Computed values

Calculations on Sc2Hf2O7 (C2/m) with BLYP yield a conventional cell volume of 336.3 Å³ and a number of formula units Z of 2. Calculations on RhAg2SiSe5 (C2/m) with r2SCAN+rVV10 yield a conventional cell volume (36 atoms) of 788.4 Å³. Calculations on skutterudite Os4CeP12 with revTPSS yield a conventional cell volume (Z = 2) of 521.2 Å³. Calculations on Ag2TeS (Cmc21) with r2SCAN+rVV10 yield a conventional cell volume of 387.8 Å³ and a number of atoms in the cell of 16. With PET-OMAD-S (machine-learned potential), we obtain for TiHf3O8 (Pmm2) a conventional cell volume of 127.5 Å³ and a number of formula units Z of 1. With PBEsol, we obtain for RuCo2Ir12 (I4/m) a conventional cell volume (Z = 2) of 407.0 Å³. Calculations on NiCo2Zr2 (Immm) with r²SCAN yield a conventional cell volume (10 atoms) of 149.1 Å³. With r²SCAN, we obtain for SnPd2Ba (Pmmn) a conventional cell volume of 207.9 Å³, a number of atoms in the cell of 8 and a volume per atom of 25.99 Å³. Calculations on RuCuAl2 (Cmme) with PBEsol yield a conventional cell volume (16 atoms) of 209.9 Å³. With r2SCAN+rVV10, we obtain for In2PtSe5 (R-3m) a conventional cell volume (hexagonal axes, Z = 24) of 4923 Å³. With PET-MAD-S 1.6 (machine-learned potential), we obtain for InPbLi2 (Cmcm) a conventional cell volume (Z = 4) of 336.1 Å³ and a volume per atom of 21.01 Å³. Calculations on HfSiC2 (R3m) with PET-OMAD-S (machine-learned potential) yield a conventional cell volume (hexagonal axes) of 156.6 Å³, a number of atoms in the cell of 12 and a volume per atom of 13.05 Å³. Calculations on PdIrO4 (P2/m) with r²SCAN yield a conventional cell volume (Z = 1) of 64.14 Å³. With PET-OMAD-S (machine-learned potential), we obtain for Lu2AsTe (P3m1) a conventional cell volume (Z = 4) of 398.2 Å³. Calculations on MnCaSiS4 (Pmn21) with r²SCAN yield a conventional cell volume (Z = 2) of 355.3 Å³ and a volume per atom of 25.38 Å³. With r²SCAN, we obtain for GaAg5 (P-62m) a conventional cell volume (Z = 1) of 102.1 Å³.